With r²SCAN+rVV10, we obtain for orthorhombic MoO₃(100) with a pyrite-type PtAs₂(100) overlayer an ideal work of separation of 0.38 J/m^2, a minimum interfacial distance of 1.78 Å and an interface dipole Δ of -1.60 eV.

Calculations on P-3m1 TiTe2(0001) on P6/mmm SrPd5(10-10) with r²SCAN+rVV10 yield an ideal work of separation of 1.61 J/m^2, a minimum interfacial distance of 2.59 Å and a Φ(TiTe₂) − Φ(SrPd₅) of -0.226 eV.

Calculations on orthorhombic Sb₂S₃(100) with a cubic ThN(100) overlayer with r²SCAN+rVV10 (remark: this method failed a lab check: work of separation) yield an ideal work of separation of 1.82 J/m^2.

With r²SCAN+rVV10, we obtain for cubic YH₂(111) with a rhombohedral Y₂C(0001) overlayer an ideal work of separation of 1.67 J/m^2, a minimum interfacial distance of 2.30 Å and a Φ(Y₂C) − Φ(YH₂) of 1.05 eV.

Calculations on orthorhombic Zn₂SnO₄(100) [spinel (110)] with a monoclinic BaBiO₃(010) overlayer with r²SCAN+rVV10 yield an ideal work of separation of 2.01 J/m^2, a minimum interfacial distance of 2.00 Å and an interface dipole Δ of -0.933 eV.

Calculations on a NiAl(110) coating on fluorite-structured SrF₂(111) with r²SCAN+rVV10 (remark: this method failed a lab check: a work of adhesion's change between two substrates) yield an ideal work of separation of 0.50 J/m^2, an effective work of adhesion min(W_sep, 2γ_metal) of 0.50 J/m^2 and a contact angle (CA) of 139 °.

Calculations on a Pt(001) coating on ZrO2-terminated cubic perovskite-structured BaZrO₃(001) with r²SCAN+rVV10 (remark: this method failed a lab check: a work of adhesion's change between two substrates) yield an ideal work of separation of 1.60 J/m^2, an effective work of adhesion min(W_sep, 2γ_metal) of 1.60 J/m^2 and a contact angle (CA) of 111 °.

Calculations on Fm-3m Al(110) on Fm-3m Mg2Si(111) with r²SCAN+rVV10 (remark: this method failed a lab check: work of separation) yield an ideal work of separation of 1.13 J/m^2.

Calculations on cubic antiperovskite Ca₃PN(100) with a cubic BaSe(100) overlayer with r²SCAN+rVV10 yield an ideal work of separation of 0.812 J/m^2, a minimum interfacial distance of 2.58 Å and an interface dipole Δ of -0.349 eV.

Calculations on chalcopyrite CuAlTe₂(110) with a fcc Au(110) overlayer with r²SCAN+rVV10 (remark: this method failed a lab check: work of separation) yield an ideal work of separation of 1.24 J/m^2.

Calculations on Fm-3m ZrB12(110) on Ima2 Ca2Al2O5(010) with r²SCAN+rVV10 (remark: this method failed a lab check: work of separation) yield an ideal work of separation of 2.44 J/m^2.

Calculations on Im-3m Cr(111) on Fm-3m Cs2PbCl6(111) with r²SCAN+rVV10 (remark: this method failed a lab check: work of separation) yield an ideal work of separation of 2.38 J/m^2.

With r²SCAN+rVV10, we obtain for tetragonal Pr₂O₂Te(102) with a cubic LaCd(100) overlayer (remark: this method failed a lab check: work of separation) an ideal work of separation of 1.28 J/m^2.

With r²SCAN+rVV10, we obtain for a CuAu(101) coating on anti-CdI2-structured Nb₂C(01−12) an ideal work of separation of 3.15 J/m^2, an effective work of adhesion min(W_sep, 2γ_metal) of 2.81 J/m^2, a contact angle (CA) of 0 ° and an equilibrium interfacial distance d_0 of 1.85 Å.

With r²SCAN+rVV10, we obtain for MoSi2-type OsAl₂(001) with an orthorhombic BaZnOS(010) overlayer an ideal work of separation of 1.07 J/m^2, a minimum interfacial distance of 2.36 Å and an interface dipole Δ of 0.20 eV.

With r²SCAN+rVV10, we obtain for a Pt(001) coating on Pd-terminated delafossite-structured PdCoO₂(0001) an ideal work of separation of 4.49 J/m^2, an effective work of adhesion min(W_sep, 2γ_metal) of 4.49 J/m^2, a contact angle (CA) of 37 ° and an equilibrium interfacial distance d_0 of 2.22 Å.